Simulation summary

Within DFT (r2SCAN), Gd2 Mg7 Ru1 (P4/mmm, no. 123) is found to have a cell volume V of 232.2 Å³ and a number of atoms in the cell of 10.
Within DFT (r2SCAN), O6 Sr2 Ti1 Zr1 (P4mm, no. 99) is found to have a unit cell volume of 131.9 Å³ and a number of atoms in the cell of 10.